First-principles data

DFT-r2SCAN gives HfN$_2$OZr (space group I4mm) a most intense Raman peak of 653 cm-1, a percentage contribution of the strongest mode to the total integrated Raman intensity of 39, a Raman efficiency of the strongest peak of 370 ×10⁻⁹ per cm per sr, a total Raman scattering efficiency S of 940 ×10⁻⁹ per cm per sr and an average ion-clamped dielectric constant of 5.12.
r²SCAN+rVV10 gives InNi$_3$P$_5$ (space group Pmn2$_1$) a volume per atom of 14.5 A^3/atom.
DFT-r2SCAN predicts that CrIrPd$_6$ (space group P4/mmm) (remark: doubtful) has a density of states within about 0.2 eV of the Fermi energy of 1.056 states/eV per atom, a degree of spin polarisation around E$_F$ of 45.59 %, an arithmetic mean of the Voigt and Reuss shear moduli of 72.09 GPa, an E$_{Hill}$ of 191.9 GPa, a C$_{11}$ of 319.6 GPa and a C$_{12}$ of 94.70 GPa.
MACE-MPA-0 (machine-learned potential) predicts that Al$_2$RhRu$_2$Ti (space group Cmmm) (uniaxial strain ε = -1.2% along [010]) has a volume per atom of 13.8 A^3/atom.